First-principles data

Crystal  Space group  Case  Functional  K$_{0}$ [GPa]  measured
hcp Sc  P63/mmc  at 4 GPa  PBEsol  70  Sc (α, close-packed hexagonal, P63/mmc) at ambient pressure: bulk modulus 56.6 GPa (300 K)
RbNaSb₂O₆  C2/m  -  r2SCAN+rVV10  54  -
NaTaN$_{2}$  R-3m  -  r2SCAN+rVV10  151  -
TaMoN2  Pmm2  -  PBEsol  366  -